DFT results

[DFT (r2SCAN)] orthorhombic KAg2ZnF5 (Immm): ΔE(VB1–VB2) = 0.16 eV
[DFT (r2SCAN)] tetragonal Li3SbS4 (lithium thioantimonate) (I-42m): rigidity modulus = 14.3 GPa, tensile modulus = 37.2 GPa, lateral contraction ratio ν = 0.30, ρ = 2.58 g/cc, bulk modulus under hydrostatic loading = 31.5 GPa, universal elastic anisotropy (A_U) = 1.1